First-principles data

formula	symmetry	functional	result
tetragonal Rb2POF5	I4mm	r2SCAN meta-GGA	conduction-band density-of-states effective mass 0.57 mₑ; electron effective density of states (Nc) at 300 K 1.1e+19 cm^-3; energy difference between the first and second conduction bands 2.77 eV; valence-band hole effective mass 7.9 mₑ; valence-band density-of-states effective mass 28 mₑ; effective density of states for holes at T = 300 K 3.7e+21 cm^-3
tetragonal NbBO4	I-4	r2SCAN meta-GGA	conduction-band density-of-states effective mass 7.9 mₑ; electron effective density of states (Nc) at 300 K 5.6e+20 cm^-3; energy difference between the first and second conduction bands 0.39 eV; valence-band hole effective mass 3.0 mₑ; valence-band density-of-states effective mass 11 mₑ; effective density of states for holes at T = 300 K 9.1e+20 cm^-3
cubic BaIn2O4	Fd-3m	r2SCAN meta-GGA	conduction-band density-of-states effective mass 0.32 mₑ; electron effective density of states (Nc) at 300 K 4.5e+18 cm^-3; energy difference between the first and second conduction bands 3.82 eV; valence-band hole effective mass 11 mₑ; valence-band density-of-states effective mass 32 mₑ; effective density of states for holes at T = 300 K 4.5e+21 cm^-3
orthorhombic GdFeON	Pca2_1	r2SCAN meta-GGA	conduction-band density-of-states effective mass 3.9 mₑ; electron effective density of states (Nc) at 300 K 1.9e+20 cm^-3; energy separation to the next conduction band of the same spin 0.25 eV; valence-band hole effective mass 6.0 mₑ; valence-band density-of-states effective mass 12 mₑ; effective density of states for holes at T = 300 K 1.1e+21 cm^-3
monoclinic BaPd2F8	C2/m	r2SCAN meta-GGA	conduction-band density-of-states effective mass 12 mₑ; electron effective density of states (Nc) at 300 K 1.1e+21 cm^-3; energy separation to the next conduction band of the same spin 0.00 eV; valence-band hole effective mass 11 mₑ; valence-band density-of-states effective mass 10 mₑ; effective density of states for holes at T = 300 K 8.3e+20 cm^-3
trigonal LaHfTaO6	P-31c	r2SCAN meta-GGA	conduction-band density-of-states effective mass 7.5 mₑ; electron effective density of states (Nc) at 300 K 5.2e+20 cm^-3; energy difference between the first and second conduction bands 0.00 eV; valence-band hole effective mass 2.3 mₑ; valence-band density-of-states effective mass 5.1 mₑ; effective density of states for holes at T = 300 K 2.9e+20 cm^-3
Cs2BaCl4	Pbam	r2SCAN+rVV10	conduction-band density-of-states effective mass 0.54 mₑ; electron effective density of states (Nc) at 300 K 1e+19 cm^-3; energy difference between the first and second conduction bands 0.43 eV; valence-band hole effective mass 10 mₑ; valence-band density-of-states effective mass 11 mₑ; effective density of states for holes at T = 300 K 9.3e+20 cm^-3
monoclinic TlMnF4·H2O	C2/c	r2SCAN+U	conduction-band density-of-states effective mass 3.2 mₑ; electron effective density of states (Nc) at 300 K 1.4e+20 cm^-3; energy separation to the next conduction band of the same spin 0.00 eV; separation between Ec↑ and Ec↓ 0.15 eV; valence-band hole effective mass 16 mₑ; valence-band density-of-states effective mass 10 mₑ